DFT results

Compound, Space group, Functional, Mean electron mass [electron masses]
AgCaSI, "R-3m, No. 166", SCAN, 0.41